First-principles data

| formula | space group | system | theory | change in volume [%] |
|---|---|---|---|---|
| BGa₄P₄Sb | R3m, #160 | under an applied pressure of 3 GPa | DFT-r2SCAN | -3.343 |
| P₂SnZn | P4̄m2, #115 | under an applied pressure of 2 GPa | DFT-r2SCAN | -2.510 |
| MoNiRu₂ | P6̄m2, #187 | under an applied pressure of 3 GPa | DFT-r2SCAN | -1.055 |
| Bi₂CaO₆Ti | R3, #146 | under an applied pressure of 8 GPa | DFT-HSE06 | -8.131 |
| S₂Se₄Zr₃ | R3, #146 | under an applied pressure of 1.5 GPa | r²SCAN+D3(BJ) | -4.142 |
| CsGeI₆Sb | P312, #149 | under an applied pressure of 2 GPa | DFT-HSE06 | -15.66 |
| Nb2Ru | P-3m1 | at 8 GPa | DFT-r2SCAN | -3.228 |
| Ga₃In₅SSe₇ | P3m1, #156 | under an applied pressure of 1.5 GPa | HSE06+D3 | -5.444 |